First-principles data

Compound; Symmetry; Theory; Result
Al3MnPd4; R-3m; r²SCAN; volume of the unit cell (hexagonal axes, Z = 3) 345.4 Å³
Br2H5N; Imm2; PBEsol+D3(BJ); volume of the unit cell (16 atoms) 234.7 Å³
Al5As2P3; R3m; r2SCAN50; "volume of the unit cell (hexagonal axes) 626.0 Å³; number of formula units Z 3"
Ge2Mo2NbSi4; Fmm2; r²SCAN; "volume of the unit cell (36 atoms) 515.9 Å³; volume per atom 14.33 Å³"
RbGeO6I; P312; PBEsol+D3(BJ); volume of the unit cell (Z = 1) 137.5 Å³
K2PmTbO4; P2/m; r²SCAN; "volume of the unit cell 134.5 Å³; number of atoms in the cell 8"
IrNb2O8Ru; Cmmm; GGA-PBE; "volume of the unit cell 275.3 Å³; number of formula units Z 2"
Cd2CuInS4; I-42m; r2SCAN+rVV10; "volume of the unit cell 366.6 Å³; number of formula units Z 2"
Cd2SeTe; P-4m2; BLYP; "volume of the unit cell 137.3 Å³; number of formula units Z 1; volume per atom 34.33 Å³"
F24P8PtRu; R3m; HSE06+D3; "volume of the unit cell (hexagonal axes, Z = 3) 1635 Å³; volume per atom 16.03 Å³"
CoNiSi2; P21; GGA-PBE; volume of the unit cell (8 atoms) 89.03 Å³
HgO5PTl; C2/c; r²SCAN; "volume of the unit cell (Z = 4) 443.5 Å³; volume per atom 13.86 Å³"
Bi2GeI2Sb2; R-3m; r2SCAN+rVV10; volume of the unit cell (hexagonal axes, 21 atoms) 700.3 Å³
LiHfNO; Pmmn; SCAN+rVV10; "volume of the unit cell (Z = 2) 83.22 Å³; volume per atom 10.40 Å³"
ThCuPO; P4/nmm; r2SCAN+rVV10; volume of the unit cell (Z = 2) 124.6 Å³
F9Li5Mg2O2Sr2; Cmcm; r²SCAN; "volume of the unit cell 1731 Å³; number of atoms in the cell 160"
Ni14CuZn; Amm2; r²SCAN; "volume of the unit cell 342.4 Å³; number of atoms in the cell 32; volume per atom 10.70 Å³"
BaOs2Si2; Fddd; r²SCAN; volume of the unit cell (40 atoms) 820.0 Å³
C7Hf4Nb2Ta; Cm; rev-vdW-DF2; volume of the unit cell (28 atoms) 331.4 Å³
GaInN2; P3m1; MACE-MPA-0 (machine-learned potential); "volume of the unit cell 166.5 Å³; number of formula units Z 3"
In4SSe; P-3m1; rVV10; "volume of the unit cell 332.7 Å³; number of formula units Z 2"
Ba3Mn2Ni4P6; I4/mmm; r²SCAN; "volume of the unit cell 579.0 Å³; number of formula units Z 2; volume per atom 19.30 Å³"
F6KLi5; C2/m; PBEsol+D3(BJ); "volume of the unit cell 234.5 Å³; number of atoms in the cell 24; volume per atom 9.769 Å³"
Ti4InAs3; P63/mmc; r²SCAN; volume of the unit cell (Z = 2) 293.9 Å³
HgCl; I4/mmm; GGA-PBEsol; "volume of the unit cell (8 atoms) 216.7 Å³; volume per atom 27.09 Å³"
Cr4NiTa5; P4/mmm; PET-OMat-S (machine-learned potential); "volume of the unit cell 148.1 Å³; number of atoms in the cell 10; volume per atom 14.81 Å³"
HfN2Zr; P-6m2; PET-OMat-S (machine-learned potential); volume of the unit cell (4 atoms) 47.74 Å³
AlPO4; C2; GGA-PBEsol; volume of the unit cell (36 atoms) 628.9 Å³
GeIrSr2; Amm2; GGA-PBEsol; "volume of the unit cell 217.8 Å³; number of atoms in the cell 8; volume per atom 27.22 Å³"
MgRb2SnTe4; I-42m; r²SCAN; volume of the unit cell (16 atoms) 594.0 Å³
YCuZnAs2; P3m1; r²SCAN; "volume of the unit cell 97.40 Å³; number of formula units Z 1"
MgLaCuAu; R3m; GGA-PBEsol; "volume of the unit cell (hexagonal axes) 258.6 Å³; number of atoms in the cell 12"